## Ruddlesden-Popper Ba2ZrO4, +2% uniaxial strain parallel to [100]
r2SCAN results
E_strained − E_unstrained: 3.727 meV per atom
uniaxial stress (tension positive): 3.629 GPa

## InGaNAs (R3m), under biaxial strain of -1% in the (0001) plane
HSE06 results
E_strained − E_unstrained: 1.885 meV per atom
mean biaxial stress (tension positive): -1.734 GPa

## h-gallium telluride, +1.2% uniaxial strain parallel to [1-100]
r²SCAN+D3(BJ) results
E_strained − E_unstrained: 1.002 meV per atom
uniaxial stress (tension positive): 0.877 GPa

## ordered Ta1.5Nb0.5O5 (Cm), under biaxial strain of +1.6% in the (001) plane
PET-OMat-S+D3(BJ) (machine-learned potential) results
E_strained − E_unstrained: 10.40 meV per atom
mean biaxial stress (tension positive): 7.264 GPa

## TaW3 (Immm), +2% biaxial strain in the (001) plane, other dimensions held
EAM (force field) results
E_strained − E_unstrained: 24.44 meV per atom
mean biaxial stress (tension positive): 11.38 GPa

## Sn4SSe3 (C2/m), -1.6% uniaxial strain along [001]
LDA results
E_strained − E_unstrained: 1.257 meV per atom
uniaxial stress (tension positive): -0.980 GPa

## CaSb (P63/mmc), under biaxial strain of +3% in the (0001) plane
TPSSh results
remark: doubtful
E_strained − E_unstrained: 13.12 meV per atom

## CoPtNi (P3m1), biaxially strained by +3% in the (11-20) plane, cell otherwise fixed
PBEsol results
remark: doubtful
E_strained − E_unstrained: 35.68 meV per atom

## TiSi4TaC6 (P3m1), biaxially strained by +2.4% in the (10-10) plane, cell otherwise fixed
r2SCAN results
E_strained − E_unstrained: 20.17 meV per atom
mean biaxial stress (tension positive): 11.19 GPa

## ScNbCo4 (F-43m), +1% biaxial strain in the (110) plane
PET-OMat-S (machine-learned potential) results
E_strained − E_unstrained: 2.340 meV per atom
mean biaxial stress (tension positive): 2.798 GPa

## 3R-molybdenum diselenide, -3% axial strain along [11-20] at fixed cross-section
LDA results
E_strained − E_unstrained: 11.59 meV per atom
uniaxial stress (tension positive): -6.587 GPa

## NaLi2AcP2 (P-3m1), -4.5% biaxial strain in the (0001) plane, other dimensions held
MACE-MPA-0 (machine-learned potential) results
E_strained − E_unstrained: 37.53 meV per atom
mean biaxial stress (tension positive): -7.111 GPa

## Pb4Cd2Te5Se (C2/m), -3% biaxial strain in the (001) plane
r2SCAN results
E_strained − E_unstrained: 12.03 meV per atom
mean biaxial stress (tension positive): -2.078 GPa

## Cs2MgI2Cl2 (I4/mmm), -0.75% uniaxial strain parallel to [100]
PBEsol results
E_strained − E_unstrained: 0.158 meV per atom
uniaxial stress (tension positive): -0.171 GPa

## zinc telluride (P6422), under biaxial strain of -3% in the (10-10) plane
MACE-MPA-0 (machine-learned potential) results
E_strained − E_unstrained: 15.01 meV per atom
mean biaxial stress (tension positive): -3.117 GPa

## ordered Al1.5Ga0.5O3 (Pc), -1% uniaxial strain parallel to [010]
r2SCAN results
E_strained − E_unstrained: 1.110 meV per atom
uniaxial stress (tension positive): -4.186 GPa

## MnFe6Co (P4/mmm), +0.75% uniaxial strain along [001]
SevenNet-l3i5 (machine-learned potential) results
E_strained − E_unstrained: 0.068 meV per atom
uniaxial stress (tension positive): 0.232 GPa

## Be6S5O (P31m), under biaxial strain of -0.8% in the (0001) plane
mBEEF results
E_strained − E_unstrained: 1.546 meV per atom
mean biaxial stress (tension positive): -2.270 GPa

## ordered Zn0.5Cd0.5At2 (P2221), under +3.6% shear between [010] and [001]
r2SCAN results
E_strained − E_unstrained: 1.590 meV per atom
shear stress component: 0.319 GPa

## HgSb2SeSCl2 (Cm), under biaxial strain of +1% in the (100) plane
PET-OMat-S (machine-learned potential) results
remark: doubtful: it relaxed to a cell whose proportions differ from the given one's by over 8%
E_strained − E_unstrained: 0.509 meV per atom
mean biaxial stress (tension positive): 0.241 GPa

## Ag5F4I (I4/m), under biaxial strain of +0.75% in the (001) plane
r2SCAN results
E_strained − E_unstrained: 0.558 meV per atom
mean biaxial stress (tension positive): 0.932 GPa

## ordered CdS0.4Se0.6 (R3m), biaxially strained by +1% in the (0001) plane, cell otherwise fixed
vdW-DF2 results
E_strained − E_unstrained: 1.398 meV per atom
mean biaxial stress (tension positive): 0.916 GPa

## Ca2Hf3O8 (C2/m), under +1.5% shear between [100] and [010]
r2SCAN results
E_strained − E_unstrained: 0.337 meV per atom
shear stress component: 0.511 GPa

## Cu5Ge (R32), under biaxial strain of +0.8% in the (0001) plane
SevenNet-0 (machine-learned potential) results
E_strained − E_unstrained: 0.720 meV per atom
mean biaxial stress (tension positive): 1.175 GPa